With r²SCAN+U, we obtain for Na₂CaCoCl₆ (R3) a net magnetic moment of 3.0 μB/formula unit.

Calculations on Y2Au2InBi (I-42d) with DFT-PBE yield a net magnetic moment of 0.00 μB/formula unit.

Calculations on LaHf₂Zn₉ (R-3m) with DFT (r2SCAN) yield a net magnetic moment of 1.85 μB/formula unit.

Calculations on Y2RhB6 (Pmma) with DFT (r2SCAN) yield a net magnetic moment of 0.00 μB/formula unit.

Calculations on Ba7Cu8HgSi16O48 (P1) with hybrid DFT (HSE06) (remark: the magnetic order is undecided) yield a net magnetic moment of 0.00 μB/formula unit.

With DFT (r2SCAN), we obtain for AgPdZr₂F₁₁ (C2/m) a net magnetic moment of 0.00 μB/formula unit.

With hybrid DFT (HSE06), we obtain for Na2Mg(CO3)2 (R-3) a net magnetic moment of 0.00 μB/formula unit.

Calculations on Ag₃Ge₅P₆ (I-43m) with DFT (r2SCAN) yield a net magnetic moment of 0.00 μB/formula unit.

Calculations on BaPd₂Cd₄ (P4₂/mnm) with DFT (r2SCAN) yield a net magnetic moment of 0.00 μB/formula unit.

With B3LYP, we obtain for ilmenite-type CaSnO₃ a net magnetic moment of 0.00 μB/formula unit.

With DFT (r2SCAN), we obtain for Ir₃In₂Ga₂ (P4/mmm) a net magnetic moment of 0.00 μB/formula unit.

Calculations on RhPtGa₂ (P2₁) with DFT (r2SCAN) yield a net magnetic moment of 0.00 μB/formula unit.